Simulation summary

According to DFT-r2SCAN, rhombohedral CdPb4S2Se3 (space group R3m, no. 160) has a unit cell volume (hexagonal axes) of 807.9 Å³ and a number of atoms in the cell of 30. At the MACE-MPA-0 (machine-learned potential) level, monoclinic NiCoRuGe6 (space group C2, no. 5) shows a unit cell volume of 289.4 Å³, a number of formula units Z of 2 and a volume per atom of 16.08 Å³. According to SOGGA, monoclinic MgZr4 (space group C2/m, no. 12) has a unit cell volume (Z = 2) of 219.9 Å³ and a volume per atom of 21.99 Å³. At the HISS level, hexagonal Ga2Zr (space group P6/mmm, no. 191) shows a unit cell volume of 52.56 Å³ and a number of formula units Z of 1. At the SevenNet-0 (machine-learned potential) level, trigonal ScInO3 (space group P3m1, no. 156) shows a unit cell volume (Z = 1) of 61.60 Å³. According to CHGNet 0.3.0 (machine-learned potential), orthorhombic CoSr2O3 (space group Immm, no. 71) has a unit cell volume (Z = 2) of 181.3 Å³ and a volume per atom of 15.11 Å³. According to DFT-r2SCAN, monoclinic V3BiBa2O11 (space group P21/c, no. 14) has a unit cell volume of 1065 Å³ and a number of formula units Z of 4. At the MACE-MPA-0 (machine-learned potential) level, Ti3Nb3CN5 (space group P3m1) shows a unit cell volume of 124.3 Å³ and a number of formula units Z of 1. According to DFT-r2SCAN, Ti3PbC2 (space group P63/mmc) has a unit cell volume (12 atoms) of 164.3 Å³. According to r2SCAN+rVV10, monoclinic Si4H8N2S2 (space group C2/c, no. 15) has a unit cell volume (64 atoms) of 880.9 Å³. At the DFT-PBEsol level, tetragonal Rh2CaGe2 (space group I4/mmm, no. 139) shows a unit cell volume (Z = 2) of 175.4 Å³. At the DFT-r2SCAN level, tetragonal Au2Co3Ta4 (space group I4/mmm, no. 139) shows a unit cell volume (Z = 2) of 276.1 Å³ and a volume per atom of 15.34 Å³. According to r2SCAN+rVV10, monoclinic Ga4In2SeS5 (space group Cc, no. 9) has a unit cell volume (48 atoms) of 1138 Å³ and a volume per atom of 23.70 Å³. At the DFT-r2SCAN level, triclinic ZrAl2BaO6 (space group P-1, no. 2) shows a unit cell volume (Z = 2) of 282.4 Å³. At the PBE+U level, rhombohedral Zn9Gd2Er (space group R-3m, no. 166) shows a unit cell volume (hexagonal axes, Z = 3) of 666.7 Å³. According to DFT-PBE, double perovskite ScNaCs2Cl6 (space group Fm-3m, no. 225) has a unit cell volume (Z = 4) of 1211 Å³. At the MACE-MPA-0+D3(BJ) (machine-learned potential) level, SnS2 (space group Fd-3m) shows a unit cell volume of 1091 Å³, a number of formula units Z of 16 and a volume per atom of 22.73 Å³. According to DFT-r2SCAN, cubic Ru4Sc11 (space group Fm-3m, no. 225) has a unit cell volume of 2371 Å³ and a number of formula units Z of 8. At the PET-MAD-S 1.6 (machine-learned potential) level, ZnCdGePbAs4 (space group C2) shows a unit cell volume (16 atoms) of 414.9 Å³. According to DFT-r2SCAN, monoclinic GdRb3F6 (space group C2, no. 5) has a unit cell volume (Z = 2) of 428.2 Å³. At the r2SCAN+rVV10 level, trigonal ordered TiSe1.5Te0.5 (space group P3m1, no. 156) shows a unit cell volume (6 atoms) of 143.6 Å³ and a volume per atom of 23.93 Å³. At the PET-OMat-S+D3(BJ) (machine-learned potential) level, monoclinic ordered WSe1.5S0.5 (space group Cm, no. 8) shows a unit cell volume (12 atoms) of 232.6 Å³. At the DFT-PBEsol level, rhombohedral Bi2LiCsO6 (space group R3, no. 146) shows a unit cell volume (hexagonal axes) of 445.6 Å³ and a number of formula units Z of 3. At the MACE-MPA-0 (machine-learned potential) level, LiBiSe2 (space group R-3m) shows a unit cell volume (hexagonal axes, Z = 3) of 294.7 Å³. At the rev-vdW-DF2 level, tetragonal NiTi3 (space group P4/mmm, no. 123) shows a unit cell volume of 59.59 Å³, a number of formula units Z of 1 and a volume per atom of 14.90 Å³. At the rMS-RPBEl level, tetragonal YbRb2Cl4 (space group I4/mmm, no. 139) shows a unit cell volume (14 atoms) of 504.0 Å³. According to DFT-PBEsol, HfTi2B6 (space group P6/mmm) has a unit cell volume of 79.85 Å³ and a number of formula units Z of 1. According to r2SCAN+rVV10, orthorhombic AuRb2Sb (space group Cmcm, no. 63) has a unit cell volume (Z = 4) of 584.8 Å³. According to MACE-MPA-0 (machine-learned potential), hexagonal TaTiN2 (space group P-6m2, no. 187) has a unit cell volume of 39.86 Å³ and a number of formula units Z of 1. At the DFT-r2SCAN level, monoclinic Ir5La8Sr (space group C2/m, no. 12) shows a unit cell volume of 945.8 Å³ and a number of formula units Z of 2. According to vdW-DF3-opt1, CsAgO (space group I4/mmm) has a unit cell volume of 624.7 Å³, a number of formula units Z of 8 and a volume per atom of 26.03 Å³. At the r2SCAN+D4 level, ZnCdO2 (space group P4/mmm) shows a unit cell volume of 46.34 Å³ and a number of atoms in the cell of 4.